Rb2SeBr4 (I4/mmm) / optB88-vdW / lowest optical phonon at the zone centre (negative if imaginary): 23.23 cm⁻¹
In<sub>4</sub>GaP<sub>4</sub>Bi (Imm2) / HSE06 hybrid DFT / lowest optical phonon at the zone centre (negative if imaginary): 26.17 cm⁻¹
TiRhPt (P63/mmc) / PET-MAD-S 1.6 (machine-learned potential) / lowest optical phonon at the zone centre (negative if imaginary): 72.65 cm⁻¹
ScHfZr<sub>2</sub> (P4/mmm) / GGA-PBEsol / lowest optical phonon at the zone centre (negative if imaginary): 111.3 cm⁻¹ / resistivity from phonons at 300 K (in the basal plane): 44.56 μΩ cm / resistivity from phonons at 300 K (along c): 50.18 μΩ cm / electron-phonon coupling constant λ: 1.167 / electrons' mean free path at 300 K: 2.026 nm
ZrPb<sub>2</sub>CGe<sub>2</sub> (I-4m2) / GGA-PBEsol / lowest optical phonon at the zone centre (negative if imaginary): -58.60 cm⁻¹
ScGa<sub>4</sub>AlAs<sub>6</sub> (P3m1) / GGA-PBEsol / lowest optical phonon at the zone centre (negative if imaginary): 16.41 cm⁻¹
Cd<sub>2</sub>HgZnSTe<sub>3</sub> (Amm2) / r2SCAN meta-GGA / lowest optical phonon at the zone centre (negative if imaginary): 12.32 cm⁻¹
CaLiSn (I4/mmm), lattice parameters set to CaLiBi values / WC / lowest optical phonon at the zone centre (negative if imaginary): 56.80 cm⁻¹
L12 TiPd<sub>3</sub> (Pm-3m), -0.75% (111) biaxial strain / r2SCAN meta-GGA / lowest optical phonon at the zone centre (negative if imaginary): 137.7 cm⁻¹
ScCu<sub>2</sub>NiB (P4/mmm) / HSE06 hybrid DFT / lowest optical phonon at the zone centre (negative if imaginary): -104.8 cm⁻¹
Cd<sub>8</sub>S<sub>6</sub>SeTe (R3m) / GGA-PBEsol / lowest optical phonon at the zone centre (negative if imaginary): 16.90 cm⁻¹ / mean lattice thermal conductivity at 300 K: 4.218 W/(m K) / lattice thermal conductivity across the c axis at 300 K: 4.595 W/(m K) / lattice thermal conductivity along the c axis at 300 K: 3.465 W/(m K) / mean lattice thermal conductivity at 300 K with a single isotope of each element: 4.330 W/(m K)
Ta<sub>5</sub>Ru (C2/m), uniaxially strained by +3% along [010] / GGA-PBEsol / lowest optical phonon at the zone centre (negative if imaginary): 118.4 cm⁻¹
BaSrSbI (R3m) / PET-OMat-S (machine-learned potential) / lowest optical phonon at the zone centre (negative if imaginary): 42.80 cm⁻¹
TaNbWMo (I4/mmm), -0.5% biaxial strain in the (001) plane / r2SCAN meta-GGA / lowest optical phonon at the zone centre (negative if imaginary): 119.7 cm⁻¹
lead dioxide (C2/m), P = 6 GPa / r2SCAN meta-GGA / lowest optical phonon at the zone centre (negative if imaginary): 79.12 cm⁻¹
AgCo<sub>2</sub>SbTe<sub>4</sub> (I-42m) / GGA-PBEsol / lowest optical phonon at the zone centre (negative if imaginary): 36.44 cm⁻¹
B2 iron monosilicide, -2% (111) biaxial strain / GGA-PBEsol / lowest optical phonon at the zone centre (negative if imaginary): 282.6 cm⁻¹
tantalum monoxide (R-3m) / MACE-MPA-0 (machine-learned potential) / lowest optical phonon at the zone centre (negative if imaginary): 199.3 cm⁻¹
NbSiAs (P4/nmm), on the lattice of NbSiSb / r2SCAN meta-GGA / lowest optical phonon at the zone centre (negative if imaginary): 87.86 cm⁻¹
Sn<sub>4</sub>S<sub>5</sub> (I4/m) / r2SCAN meta-GGA / lowest optical phonon at the zone centre (negative if imaginary): 57.58 cm⁻¹
NbNi (Cmcm) / GGA-PBEsol / lowest optical phonon at the zone centre (negative if imaginary): 129.4 cm⁻¹
CsAgTe (P6<sub>3</sub>/mmc) / GGA-PBEsol / lowest optical phonon at the zone centre (negative if imaginary): 34.31 cm⁻¹
CaAgCl<sub>3</sub> (P-31m) / SevenNet-0 (machine-learned potential) (remark: doubtful: it relaxed to a cell whose proportions differ from the given one's by over 8%) / lowest optical phonon at the zone centre (negative if imaginary): 29.23 cm⁻¹
Ca<sub>2</sub>IrCuC (P4/mmm) / GGA-PBEsol / lowest optical phonon at the zone centre (negative if imaginary): -26.80 cm⁻¹